DFT results

r2SCAN run on K2In2O2TeS [Pmm2] finished: E_form = -1.18 eV atom⁻¹
r2SCAN run on P₂Sc₃ [Pnma, orthorhombic], neutral scandium vacancy (VSc), 4c site (0.36, 0.25, 0.93), under Sc-rich conditions finished: unrelaxed defect formation energy = 2.54 eV
r2SCAN run on Hf₂TaZn₆ [P6/mmm, hexagonal] finished: Hf 5d electron count per atom (filled states) = 3.7, band center ε_5d − EF of occupied Hf states = -2.07 eV, Ta 5d electron count per atom (filled states) = 4.6, band center ε_5d − EF of occupied Ta states = -1.95 eV, Zn 3d electron count per atom (filled states) = 9.9, band center ε_3d − EF of occupied Zn states = -7.37 eV
r2SCAN with HSE06 band edges run on Ag on a Ga₂AsSb(001) substrate (remark: this method failed a lab check: a barrier's change between two contacts on one III–V crystal; this method failed a lab check: a barrier's change between two nitrides or other such compounds on Si or Ge) finished: n-type Schottky barrier = 0.226 eV, p-type Schottky barrier = 0.186 eV
r2SCAN and r2SCAN+rVV10 run on In₂MgS₂Se₂ [R3̄m, rhombohedral] finished: high-frequency relative permittivity = 5.78, ε_ion = 4.45, n = 2.40, optical birefringence = 0.018, below-gap reflectance = 0.170, electronic polarizability = 26.2 Å³ per formula unit
r2SCAN+rVV10 with HSE06 band edges run on Rb₂CaH₄(001)/InGaSb₂(001) [zincblende (100)] heterojunction finished: valence band offset ΔEv (positive if lower in InGaSb₂) = -2.87 eV, conduction band offset ΔEc (positive if lower in InGaSb₂) = 1.44 eV
r2SCAN+rVV10 run on As₃SiTe₄Y₈ [R3̄m, rhombohedral] finished: B0 = 73 GPa
r2SCAN+rVV10 run on ZnTe(110) on top of TiO₂(110) [P4₂/mnm] finished: separation work = 0.201 J/m^2, minimum interfacial distance = 2.15 angstrom, potential step due to the interface dipole = 0.178 eV